Simulation summary

## orthorhombic SrZn(AsO$_{4}$)(OH) (P2$_{1}$2$_{1}$2$_{1}$, no. 19)
r2SCAN meta-GGA results
remark: signs depend on the cell's orientation
NLO coefficient d14: -0.18 pm/V